We ran r²SCAN on Ga2Pd8Mg in #12 and found that its B_0 is 153 GPa.

We ran r²SCAN+U on TlNp2Br8 in P-1 and found that its spin polarization of the current is 100 %.

When Mg3Ag2Al7 in R-3m is calculated with r²SCAN, the silver 4d occupation number per atom is 9.7, the barycentre of the filled part of the Ag 4d band referenced to the Fermi energy is -6.11 eV, the aluminum 3p occupation number per atom is 2.6 and the barycentre of the filled part of the Al 3p band referenced to the Fermi energy is -3.85 eV.

We ran r²SCAN+rVV10 on Ni3Sr4As in #25 and found that its density of states within about 0.2 eV of the Fermi energy is 0.532 states/eV per atom.

When PdNiLa2C in #123 is calculated with r²SCAN, the interband ε_2 averaged over 800–2500 nm is 20.

We ran PBEsol+DMFT on C54 Al2Ru and found that its largest local d moment surviving at long times in the paramagnet is 0.023 μ_B and its max. instantaneous d moment is 1.400 μ_B.

When Sr2Pd4AuAs3 in P-4m2 is calculated with r²SCAN, the calculated band gap E_g is 0.0 eV.

We ran r²SCAN on an Y2Ba2O5(100) slab in #12 (terminated by O over Ba) and found that its γ_surf is 0.6 J/m^2.

We ran r²SCAN+rVV10 on PdBaAs in #187 and found that its avg. Bader charge (Ba) is 1.31 e, its avg. Bader charge (Pd) is -0.53 e and its avg. Bader charge (As) is -0.78 e.

When a chlorine interstitial defect in a-O-Zr (33.3 at.% Zr, balance O) (averaged over sites) is calculated with HSE06 (remark: this method failed its lab check; a learned potential made the glass), the (0/+1) thermodynamic transition level above the valence band edge is 2.16 eV, the (0/+1) thermodynamic transition level below the conduction band edge is 3.05 eV, the (-1/0) thermodynamic transition level above the valence band edge is 1.37 eV, the (-1/0) thermodynamic transition level below the conduction band edge is 3.84 eV, the (-1/+1) thermodynamic transition level above the valence band edge is 1.77 eV and the (-1/+1) thermodynamic transition level below the conduction band edge is 3.44 eV.

When Ir6WTi in #123 is calculated with r²SCAN, the average volume of titanium atoms by Bader partitioning is 8.4 Å3, the average volume of tungsten atoms by Bader partitioning is 11.8 Å3 and the average volume of iridium atoms by Bader partitioning is 15.8 Å3.

When MnLa2H6 in #225 is calculated with r²SCAN, the theoretical density is 5.65 g/cc, the signed distance to the hull of all other phases (positive above) is 76 meV atom⁻¹, the atomization energy per atom is 3.32 eV/atom and the DOS(E_F) is 0.29 per eV per atom.

When Ti5Si2As in #140 is calculated with r²SCAN, the elastic shear modulus is 95.6 GPa, the Young's modulus is 236 GPa, the Poisson's coefficient ν is 0.23, the theoretical density is 5.00 g/cc, the B is 145 GPa and the Ranganathan–Ostoja-Starzewski anisotropy index is 0.40.

When ZrPb2S4 in #55 is calculated with DD-r²SCANH with spin-orbit coupling, the calculated band gap E_g is 1.9 eV.

We ran r²SCAN+U shifted to the HSE06 gap on Fe3Cr2Ti(PO4)6 in P1 and found that its n(0) is 1.85, its electronic part of the relative permittivity (ε_el) is 3.42, its real refractive index (589 nm) is 1.86, its long-wavelength Δn is 0.042, its birefringence Δn at 589 nm is 0.210 and its absorption threshold for vertical transitions at α = 1 μm⁻¹ is 1.61 eV.

We ran DD-RSH-CAM on a missing sulfur atom in MgCu2SiSeS3 in #8 (2a site at (0.89, 0, 0.73)) and found that its (0/+2) thermodynamic transition level above the valence band edge is 0.84 eV, its (0/+2) thermodynamic transition level below the conduction band edge is 2.53 eV, its (-1/0) thermodynamic transition level above the valence band edge is 2.72 eV, its (-1/0) thermodynamic transition level below the conduction band edge is 0.65 eV, its (-2/-1) thermodynamic transition level above the valence band edge is 2.86 eV and its (-2/-1) thermodynamic transition level below the conduction band edge is 0.51 eV.

When C18H17BrN2O2 in #4 is calculated with r²SCAN+rVV10, the C–Br nearest-neighbor distance is 1.91 Å.

When a-Si0.5B0.41Zr0.09O1.79 is calculated with r²SCAN+rVV10 (remark: a learned potential made the glass), the longitudinal wave velocity is 4.59 km s⁻¹ and the transverse elastic wave velocity is 2.71 km s⁻¹.

When AlLa4 in #87 is calculated with r²SCAN, the volume-normalized absorption cross section of a small nanosphere in water (400–700 nm) is 13 μm²/μm³ and the volume-normalized absorption cross section of a small nanosphere in water (700–1350 nm) is 3.2 μm²/μm³.

We ran LDA on AlInTlAgF6 in #216 (remark: doubtful: the cell and its end members may not have kept one structure) and found that its ΔH_mix relative to AgTl2AlF6 (Fm-3m) and AgIn2AlF6 (Fm-3m) is -0.198 meV atom⁻¹.

We ran r²SCAN+rVV10 and r²SCAN on GaInZnSe3S in #1 (remark: signs depend on the cell's orientation) and found that its piezoelectric charge coefficient d21 is -0.5 pC/N, its piezoelectric charge coefficient d22 is 0.7 pC/N, its piezoelectric charge coefficient d23 is 0.1 pC/N, its piezoelectric charge coefficient d24 is -2.5 pC/N, its piezoelectric charge coefficient d25 is 4.9 pC/N and its piezoelectric charge coefficient d26 is -0.1 pC/N.

We ran r²SCAN+rVV10 on C4H14F4N2O2V in #2 and found that its nitrogen 2p occupation number per atom is 3.1, its occupied N 2p band center relative to the valence band maximum is -8.31 eV, its hydrogen 1s occupation number per atom is 0.5, its occupied H 1s band center relative to the valence band maximum is -7.23 eV, its vanadium 3d occupation number per atom is 2.9 and its occupied V 3d band center relative to the valence band maximum is -3.77 eV.

When SnGa3Au4La2 in #115 is calculated with r²SCAN, the volume-normalized absorption cross section of a small nanosphere in water (400–700 nm) is 20 μm²/μm³ and the volume-normalized absorption cross section of a small nanosphere in water (700–1350 nm) is 6.4 μm²/μm³.

When Ni3FeAs2 in #2 is calculated with r²SCAN, the density of states at the Fermi level is 0.53 per eV per atom.